{"compound": "triclinic C₃H₅N₉", "space_group": "P1̄", "system": "(001) biaxial strain, ε = +1%", "method": "rVV10", "remark": "doubtful", "hole effective mass mh* harmonically averaged over directions [m_e]": 5.451}
{"compound": "Zr2Ti4Ga3C3", "space_group": "C2/c", "method": "r²SCAN", "ρ × λ (worst axis) [×10⁻¹⁶ Ω m²]": 74.8}
{"compound": "AlGe2AsO8", "space_group": "Cmmm", "method": "r²SCAN", "G-modulus [GPa]": 152, "Young's modulus [GPa]": 378}
{"compound": "monoclinic AgAl₂O₂(PO₄)", "space_group": "C2/c", "method": "r²SCAN", "calculated VBM–CBM gap [eV]": 3.29}
{"compound": "rhombohedral NaScBi₂O₆", "space_group": "R3", "system": "+3% biaxial strain in (0001), no Poisson relaxation", "method": "GGA-PBEsol", "remark": "without LO-TO splitting", "ω_max(Γ) [1/cm]": 503}
{"compound": "orthorhombic Sr₃AsN", "space_group": "Pnma", "system": "(100)-oriented surface, terminated by 2 Sr over As", "method": "r2SCAN+rVV10", "remark": "The ionisation energy lies outside the usual range, so it may be wrong", "surface formation energy [J/m²]": 0.77}
{"compound": "cubic La₅AgS₈", "space_group": "F4̄3m", "method": "HSE", "calculated smallest valence-to-conduction band gap at the same k-point [eV]": 3.093}
{"compound": "orthorhombic YF₃(010) on top of cubic ZnSe₂(110)", "method": "r2SCAN+rVV10", "work per unit area to separate the interface into two free surfaces [J/m²]": 0.300, "smallest cross-interface atomic separation [Å]": 2.64, "interfacial dipole shift [eV]": 0.381}
{"compound": "rhombohedral Ba₂NF(101̄4)/L-Mg₂NF(001) heterointerface", "method": "r2SCAN+rVV10 with HSE06 band edges", "valence band offset (film relative to the substrate) [eV]": 0.73, "conduction band offset (film relative to the substrate) [eV]": -1.11}
{"compound": "AgMnCrS4", "space_group": "Imma", "method": "r²SCAN", "enthalpy of formation [eV atom⁻¹]": -0.78}
{"compound": "monoclinic La₃Sc₇Pt₄", "space_group": "C2/m", "method": "r²SCAN", "lanthanum 5d density of states at the Fermi energy per eV per lanthanum atom": 1.36, "lanthanum 4f density of states at the Fermi energy per eV per lanthanum atom": 0.11, "scandium 3d density of states at the Fermi energy per eV per scandium atom": 1.05, "platinum 5d density of states at the Fermi energy per eV per platinum atom": 0.11}
{"compound": "tetragonal Hf₂NiAl₈", "space_group": "P4/mmm", "system": "(100)-oriented surface, terminated by Hf₂NiAl₃ over 5 Al and, on the other side, terminated by 5 Al over Hf₂NiAl₃", "method": "r²SCAN", "average surface formation energy [J/m²]": 1.57, "azimuthally averaged mean surface stress (tensile > 0) [N/m]": 2.6}
{"compound": "monoclinic CdH₃SI₃", "space_group": "Pm", "method": "r2SCAN+rVV10 shifted to the HSE06 gap", "lowest photon energy with direct absorption coefficient α_dir ≥ 1 μm⁻¹ [eV]": 3.19, "calculated absorption onset relative to the band gap [eV]": 0.06, "lowest photon energy with direct absorption coefficient α_dir ≥ 10 μm⁻¹ [eV]": 4.37, "direct contribution to the absorption coefficient at 589 nm [per μm]": 0.00, "ideal solar conversion efficiency of a 0.5 micron thick PV cell without phonon-assisted absorption [%]": 2.8}
{"compound": "rhombohedral Au₂CuIn₄", "space_group": "R3̄m", "method": "r²SCAN", "volumetric mass density [g cm⁻³]": 9.953, "mean nearest-neighbor separation [Å]": 2.689, "cell parameter a [Å]": 4.374, "lattice constant c [Å]": 27.70, "mean first-shell distance at the In site [Å]": 3.023}
{"compound": "orthorhombic Au₁₄GeSb", "space_group": "Amm2", "method": "r²SCAN", "n(Sb 5s) per atom summed over filled states": 1.8, "barycentre of the filled part of the Sb 5s band referenced to the Fermi energy [eV]": -9.45, "n(Sb 5p) per atom summed over filled states": 3.4, "barycentre of the filled part of the Sb 5p band referenced to the Fermi energy [eV]": -4.52}
{"compound": "trigonal LiMgAlF₆", "space_group": "P321", "system": "absolute temperature 300 K", "method": "r²SCAN", "median mean free path of heat-carrying phonons [nm]": 25, "median vg of heat-carrying phonons [km/s]": 3.6, "median phonon lifetime (heat-carrying modes) [ps]": 5.9}